Calculated properties

La3RuGa (Pnma) by r²SCAN → maximum ρλ over the transport axes 64.2 ×10⁻¹⁶ Ω m²
Sr₃Ce(CO₃)₃(PO₄) (R3m, #160) by HSE → calculated smallest direct band-gap energy E_g,dir 4.75 eV
Mn₂P₅O₁₆ (P2/c, #13) by r²SCAN → volume per atom 13.3 Å^3/atom
La5Ga2Sn5 (C2/m) by r²SCAN → ε_1 at 633 nm 1.5, ε_2 at 633 nm 19